Simulation summary

crystal; space group; functional; result
potassium cerium palladium sulfide (K2CePd3S6); Fmmm; r²SCAN+rVV10; "mean Bader charge (K) 0.85 e; mean Bader charge (Ce) 1.89 e; mean Bader charge (Pd) 0.28 e; mean Bader charge (S) -0.74 e"
francium thorium bromide (Fr2ThBr6); Fm-3m; r²SCAN+rVV10; "mean Bader charge (Fr) 0.87 e; mean Bader charge (Th) 2.43 e; mean Bader charge (Br) -0.69 e"
C12H16Cl6N2O3; P2/c; r²SCAN+rVV10; "mean Bader charge (C) 0.11 e; mean Bader charge (H) 0.45 e; mean Bader charge (O) -1.24 e; mean Bader charge (N) -1.21 e; mean Bader charge (Cl) -0.40 e"
intermetallic La2Pt3CuSn4; P-4m2; DFT-r2SCAN; "mean Bader charge (La) 1.63 e; mean Bader charge (Pt) -1.45 e; mean Bader charge (Cu) -0.27 e; mean Bader charge (Sn) 0.34 e"
francium platinum hydride (Fr2PtH6); Fm-3m; DFT-r2SCAN; "mean Bader charge (Fr) 0.84 e; mean Bader charge (Pt) 0.11 e; mean Bader charge (H) -0.30 e"
intermetallic Ni2Au8Zn; C2/m; DFT-r2SCAN; "mean Bader charge (Ni) 0.37 e; mean Bader charge (Au) -0.18 e; mean Bader charge (Zn) 0.73 e"
Fe2As; P4/nmm; DFT-r2SCAN; "mean Bader charge (Fe) 0.37 e; mean Bader charge (As) -0.74 e"
intermetallic FeRh2Cu2; R-3m; DFT-r2SCAN; "mean Bader charge (Fe) 0.66 e; mean Bader charge (Rh) -0.41 e; mean Bader charge (Cu) 0.07 e"